Calculated properties

Within r2SCAN+U, trigonal CsInNpCl₆ (space group P312, no. 149) is found to have a site moments (Np) of 2.89 μB.

Within r²SCAN, rhombohedral YNb₂Fe₉ (space group R-3m, no. 166) is found to have a site moments (Y) of -0.30 μB and a site moments (Nb) of -0.89 μB.

monoclinic Cs₂Ce₂PaSe₆ (space group C2/m, no. 12) was studied in r2SCAN+rVV10, where its site moments (Ce) equals 1.01 μB and its site moments (Pa) equals -0.97 μB.

rhombohedral PdTcF₆ (space group R-3, no. 148) was studied in r²SCAN, where its site moments (Pd) equals -1.38 μB and its site moments (Tc) equals 1.66 μB.

Within r²SCAN, orthorhombic Na₃CmO₄ (space group Fmmm, no. 69) is found to have a site moments (Cm) of 4.93 μB.

monoclinic HfVSe₄ (space group C2/m, no. 12) was studied in r2SCAN+rVV10, where its site moments (V) equals 1.38 μB.

rhombohedral Ag₆ZnF₁₂ (space group R-3, no. 148) was studied in r²SCAN, where its site moments (Ag) equals 0.41 μB and its site moments (Zn) equals 0.04 μB.

Within r²SCAN, monoclinic Rb₃Sr₂CeO₆ (space group C2/m, no. 12) is found to have a site moments (Ce) of 0.04 μB.

rhombohedral FePt₂Cu (space group R-3m, no. 166) was studied in r²SCAN, where its site moments (Fe) equals 3.21 μB and its site moments (Pt) equals 0.24 μB.

trigonal LiSrPuBr₆ (space group P-31c, no. 163) was studied in r2SCAN+rVV10, where its site moments (Pu) equals 4.80 μB.

Within r²SCAN, cubic Ti₆SnBi (space group Pm-3, no. 200) is found to have a site moments (Ti) of 0.72 μB, a site moments (Sn) of -0.06 μB and a site moments (Bi) of -0.04 μB.

monoclinic CeY₂In₃Te₆ (space group C2/m, no. 12) was studied in r2SCAN+rVV10, where its site moments (Ce) equals 1.06 μB.

trigonal CsAgPuCl₆ (space group P-31c, no. 163) was studied in r2SCAN+rVV10, where its site moments (Pu) equals 3.88 μB.

Ba2Cu2F7 (space group P-1) was studied in r²SCAN, where its site moments (Cu) equals 0.42 μB.

tetragonal CoNiZn₂ (space group P4/mmm, no. 123) was studied in r²SCAN, where its site moments (Co) equals 1.64 μB and its site moments (Ni) equals -0.05 μB.

orthorhombic AgGa₄S₇ (space group Pmn2₁, no. 31) was studied in r2SCAN+rVV10, where its site moments (Ag) equals 0.06 μB.

tetragonal FeNi₂Ir (space group P4/mmm, no. 123) was studied in r²SCAN, where its site moments (Fe) equals 3.23 μB, its site moments (Ni) equals 0.86 μB and its site moments (Ir) equals 0.61 μB.

monoclinic Ba₂PuO₂(AsO₄)₂ (space group C2/m, no. 12) was studied in r²SCAN, where its site moments (Pu) equals 1.63 μB.

monoclinic Rb₃Np₂VS₆ (space group C2/m, no. 12) was studied in r2SCAN+rVV10, where its site moments (Np) equals 3.41 μB and its site moments (V) equals 2.35 μB.

Within r2SCAN+rVV10, orthorhombic Tl₂U₂Se₅ (space group Cmce, no. 64) is found to have a site moments (U) of 2.00 μB.

rhombohedral Rb₄AgPu₃S₈ (space group R-3m, no. 166) was studied in r2SCAN+rVV10, where its site moments (Ag) equals -0.04 μB and its site moments (Pu) equals 4.31 μB.

tetragonal MgRh₂PtB (space group P4/mmm, no. 123) was studied in r²SCAN, where its site moments (Rh) equals 0.15 μB and its site moments (Pt) equals 0.08 μB.

Within r²SCAN, hexagonal Ce₅CuSn₃ (space group P6₃/mcm, no. 193) is found to have a site moments (Sn) of -0.11 μB.

orthorhombic YSc₃ (space group Cmcm, no. 63) was studied in r²SCAN, where its site moments (Y) equals 0.24 μB.